Simulation summary

r²SCAN predicts that PdSe2 (C2/c) has an isochoric heat capacity (50 K) of 24.0 J/(mol K), an isochoric heat capacity (100 K) of 50.4 J/(mol K), an isochoric heat capacity (200 K) of 66.9 J/(mol K), an isochoric heat capacity (298 K) of 71.1 J/(mol K), an isochoric heat capacity (600 K) of 73.8 J/(mol K) and an isochoric heat capacity (1000 K) of 74.4 J/(mol K).

r²SCAN gives orthorhombic Ca$_2$Au$_2$Ga (Immm) an energy above hull of 70 meV/atom, a cohesive energy of 3.51 eV/atom, a states at Fermi level of 0.46 per eV per atom, an unenhanced Sommerfeld coefficient of 5.40 mJ/(mol K²), a density of 7.83 g/cm³ and a formation energy with spin-orbit coupling of -0.747 eV/atom.

r²SCAN predicts that monoclinic Ag$_2$In$_2$Ga (C2/m) has an energy above hull of 103 meV/atom, a cohesive energy of 2.62 eV/atom, a states at Fermi level of 0.33 per eV per atom, an unenhanced Sommerfeld coefficient of 3.90 mJ/(mol K²) and a density of 8.03 g/cm³.

r²SCAN gives ScHfZr2 (R3m) an energy above hull of 70 meV/atom, a cohesive energy of 5.40 eV/atom, a states at Fermi level of 1.09 per eV per atom, an unenhanced Sommerfeld coefficient of 10.28 mJ/(mol K²), a density of 7.17 g/cm³ and a formation energy with spin-orbit coupling of 0.045 eV/atom.

r²SCAN predicts that triclinic ScMo$_6$S$_8$ (P1) has an energy above hull of 0.0 meV/atom, a cohesive energy of 5.11 eV/atom, a states at Fermi level of 0.51 per eV per atom, an unenhanced Sommerfeld coefficient of 18.1 mJ/(mol K²) and a density of 5.24 g/cm³.

r²SCAN gives monoclinic Ti$_3$Zn$_4$Al$_2$ (C2/m) an energy above hull of 36 meV/atom, a cohesive energy of 3.33 eV/atom, a states at Fermi level of 0.54 per eV per atom, an unenhanced Sommerfeld coefficient of 11.43 mJ/(mol K²) and a density of 5.58 g/cm³.

r²SCAN gives orthorhombic SrZnGa$_2$Sn (Imm2) an energy above hull of 35 meV/atom, a cohesive energy of 2.85 eV/atom, a states at Fermi level of 0.18 per eV per atom, an unenhanced Sommerfeld coefficient of 2.15 mJ/(mol K²), a density of 6.02 g/cm³ and a formation energy with spin-orbit coupling of -0.404 eV/atom.

r²SCAN predicts that orthorhombic YPd$_3$Au$_4$ (Immm) has an energy above hull of 18 meV/atom, a cohesive energy of 4.25 eV/atom, a states at Fermi level of 0.35 per eV per atom, an unenhanced Sommerfeld coefficient of 6.56 mJ/(mol K²), a density of 14.27 g/cm³ and a formation energy with spin-orbit coupling of -0.488 eV/atom.

r²SCAN, harmonic, at constant volume predicts that trigonal CsScMo$_2$O$_8$ (P$\bar{3}$m1) has a harmonic heat capacity at 298 K by r2SCAN of 228 J/(mol K).

PBEsol+DMFT gives TiVO4 (Pmn21) (on the lattice of VWO4) an electronic heat capacity coefficient γ of 30.492 mJ/(mol K²).

r²SCAN gives monoclinic Mg$_8$CuAu$_2$ (C2/m) an energy above hull of 49 meV/atom, a cohesive energy of 2.51 eV/atom, a states at Fermi level of 0.30 per eV per atom, an unenhanced Sommerfeld coefficient of 7.7 mJ/(mol K²), a density of 5.12 g/cm³ and a formation energy with spin-orbit coupling of -0.304 eV/atom.

r²SCAN gives monoclinic Pd$_8$Bi$_2$Se (C2/m) an energy above hull of 58 meV/atom, a cohesive energy of 3.82 eV/atom, a states at Fermi level of 0.40 per eV per atom, an unenhanced Sommerfeld coefficient of 10.4 mJ/(mol K²), a density of 11.78 g/cm³ and a formation energy with spin-orbit coupling of -0.158 eV/atom.

r²SCAN gives tetragonal Pd$_5$Au$_4$Al$_4$ (I4/m) an energy above hull of 48 meV/atom, a cohesive energy of 4.32 eV/atom, a states at Fermi level of 0.27 per eV per atom, an unenhanced Sommerfeld coefficient of 8.3 mJ/(mol K²), a density of 11.94 g/cm³ and a formation energy with spin-orbit coupling of -0.588 eV/atom.

PET-OMat, harmonic, on a structure that the potential relaxed and DFT didn't predicts that cubic RhBi (P2$_1$3) has a ratio of the lowest phonon gap's upper edge to its lower (1 if there is no gap) by a learned potential of 1, a zero-point energy by a learned potential of 16.6 meV per atom and a vibrational entropy at 298 K by a learned potential of 96.0 J/(mol K).

PBEsol+DMFT gives Ta5Nb2 (I4/mmm) an electronic heat capacity coefficient γ of 24.157 mJ/(mol K²).

PBEsol+DMFT at 600 K with a fixed double counting gives tetragonal MgFe$_3$Cu$_2$Al$_4$ (P4/mmm) (double counting: fixed, bands: pbesol, kelvin: 600) a magnetic ions' share of the states at the poorer edge of the gap by DMFT, taken as 0 if there is no gap or a wide band sets it of 0.00 % and an electronic heat capacity coefficient by DMFT of 44 mJ/(mol K²).

r²SCAN, harmonic, at constant volume predicts that orthorhombic Sr$_2$CaPd (Pnma) has a harmonic heat capacity at 298 K by r2SCAN of 98.0 J/(mol K).

r²SCAN predicts that orthorhombic RhPtZn$_6$ (Fmmm) has an energy above hull of 98 meV/atom, a cohesive energy of 2.81 eV/atom, a states at Fermi level of 0.32 per eV per atom, an unenhanced Sommerfeld coefficient of 6.00 mJ/(mol K²), a density of 10.28 g/cm³ and a formation energy with spin-orbit coupling of -0.306 eV/atom.

r²SCAN+U predicts that orthorhombic CoPO$_4$ (Pnma) has an isochoric heat capacity (50 K) of 10.2 J/(mol K), an isochoric heat capacity (100 K) of 36.6 J/(mol K), an isochoric heat capacity (200 K) of 75.0 J/(mol K), an isochoric heat capacity (298 K) of 98.4 J/(mol K), an isochoric heat capacity (600 K) of 130.2 J/(mol K) and an isochoric heat capacity (1000 K) of 141.6 J/(mol K).

r²SCAN predicts that orthorhombic CaIn$_6$Bi (Cmmm) has a cohesive energy of 2.50 eV/atom, a states at Fermi level of 0.50 per eV per atom, an unenhanced Sommerfeld coefficient of 9.44 mJ/(mol K²), a density of 7.07 g/cm³ and a formation energy with spin-orbit coupling of -0.154 eV/atom.

first-order quasi-harmonic phonons in HSE06 (with r²SCAN's k-mesh correction) gives CaCo2O4 (Pnma) a Reuss bulk modulus at 300 K by HSE06 of 207.3 GPa, a mean linear thermal expansion from 300 to 1000 K by HSE06 of 8.81 10⁻⁶/K, a mean linear thermal expansion at 300 K by HSE06 of 7.0 10⁻⁶/K, a mean Grüneisen parameter at 300 K by HSE06 of 1.41, a heat capacity at constant pressure at 300 K by HSE06 of 123.2 J/(mol K) and a thermal pressure coefficient at 300 K by HSE06 of 4.38 MPa/K.

r²SCAN gives Y2CoIrSi4 (Amm2) an energy above hull of 22 meV/atom, a cohesive energy of 5.72 eV/atom, a states at Fermi level of 0.41 per eV per atom, an unenhanced Sommerfeld coefficient of 7.68 mJ/(mol K²), a density of 6.62 g/cm³ and a formation energy with spin-orbit coupling of -0.867 eV/atom.

r²SCAN gives tetragonal PdPt$_7$Bi$_2$P$_2$ (I4/mmm) an energy above hull of 24 meV/atom, a cohesive energy of 4.94 eV/atom, a states at Fermi level of 0.52 per eV per atom, an unenhanced Sommerfeld coefficient of 14.9 mJ/(mol K²), a density of 14.37 g/cm³ and a formation energy with spin-orbit coupling of -0.294 eV/atom.

r²SCAN predicts that monoclinic ZnGe$_{13}$Si$_{17}$P (Pm) has an energy above hull of 41 meV/atom, a cohesive energy of 4.19 eV/atom, a states at Fermi level of 0.12 per eV per atom, an unenhanced Sommerfeld coefficient of 9.3 mJ/(mol K²) and a density of 3.73 g/cm³.

r²SCAN predicts that SrCaCu2Sb2 (P-3m1) has an energy above hull of 0.0 meV/atom, a cohesive energy of 3.61 eV/atom, a states at Fermi level of 0.018 per eV per atom, an unenhanced Sommerfeld coefficient of 0.24 mJ/(mol K²), a density of 5.59 g/cm³ and a formation energy with spin-orbit coupling of -0.813 eV/atom.

r²SCAN+U gives CeSiBO5 (P31) a vibrational entropy (50 K) of 7.2 J/(mol K), a vibrational entropy (100 K) of 28.0 J/(mol K), a vibrational entropy (200 K) of 76.0 J/(mol K), a vibrational entropy (298 K) of 119.2 J/(mol K), a vibrational entropy (600 K) of 222.4 J/(mol K) and a vibrational entropy (1000 K) of 314.4 J/(mol K).

r²SCAN gives CaCu2Sn2 (C2/m) an energy above hull of 0.0 meV/atom, a cohesive energy of 3.62 eV/atom, a states at Fermi level of 0.34 per eV per atom, an unenhanced Sommerfeld coefficient of 4.00 mJ/(mol K²), a density of 6.37 g/cm³ and a formation energy with spin-orbit coupling of -0.340 eV/atom.

r²SCAN gives tetragonal MgAg$_6$Sn (P4/mmm) an energy above hull of 27 meV/atom, a cohesive energy of 2.81 eV/atom, a states at Fermi level of 0.30 per eV per atom, an unenhanced Sommerfeld coefficient of 5.60 mJ/(mol K²), a density of 9.06 g/cm³ and a formation energy with spin-orbit coupling of -0.039 eV/atom.

r²SCAN predicts that monoclinic Li$_6$Bi$_2$O$_7$ (P2$_1$/c) has an energy above hull of 44 meV/atom, a cohesive energy of 3.95 eV/atom, a states at Fermi level of 0.02 per eV per atom, an unenhanced Sommerfeld coefficient of 0.8 mJ/(mol K²), a density of 5.46 g/cm³ and a formation energy with spin-orbit coupling of -1.622 eV/atom.

r²SCAN+rVV10 predicts that monoclinic Tl$_2$Au$_2$P$_2$Se$_6$ (C2/m) has an isochoric heat capacity (50 K) of 155 J/(mol K), an isochoric heat capacity (100 K) of 212 J/(mol K), an isochoric heat capacity (200 K) of 260 J/(mol K), an isochoric heat capacity (298 K) of 278 J/(mol K), an isochoric heat capacity (600 K) of 294 J/(mol K) and an isochoric heat capacity (1000 K) of 298 J/(mol K).

first-order quasi-harmonic phonons in HSE06 (with r²SCAN's k-mesh correction) gives monoclinic SrMo$_2$O$_7$ (P2$_1$/c) a mean linear thermal expansion at 300 K by HSE06 of 37.3 10⁻⁶/K, a mean Grüneisen parameter at 300 K by HSE06 of 0.76, a thermal pressure coefficient at 300 K by HSE06 of 1.38 MPa/K, a heat capacity at constant pressure at 300 K by HSE06 of 191 J/(mol K), a volume at 300 K with vibrations by HSE06 of 17.48 Å³ per atom and a share of the positive part of the expansion at 300 K that modes with a negative Grüneisen parameter cancel, by HSE06 of 6 %.

r²SCAN gives ThAl (Cmcm) an energy above hull of 14 meV/atom, a cohesive energy of 5.13 eV/atom, a states at Fermi level of 0.61 per eV per atom, an unenhanced Sommerfeld coefficient of 2.88 mJ/(mol K²), a density of 7.96 g/cm³ and a formation energy with spin-orbit coupling of -0.381 eV/atom. Experimentally, it has a density of 8.111 g/cm³ (X-ray density).